Simulation summary

According to DFT-r2SCAN, B7C2N7 in Cm has a volume of the conventional unit cell (96 atoms) of 893.8 Å³. At the DFT-HSE06 level, orthorhombic intermetallic BaSr2Li4 in Immm (remark: doubtful: it relaxed to a cell whose proportions differ from the given one's by over 8%) shows a cell volume V (Z = 2) of 555.3 Å³ and a volume per atom of 39.66 Å³. At the BEEF-vdW level, hexagonal intermetallic UGa2 in P6/mmm (remark: doubtful: the cell's symmetry or starting geometry may have kept it from a lower structure) shows a cell volume V of 59.03 Å³ and a number of atoms in the cell of 3. According to DFT-PBEsol, CaVNO2 in I4/mcm has a volume of the conventional unit cell of 210.0 Å³ and a number of formula units Z of 4.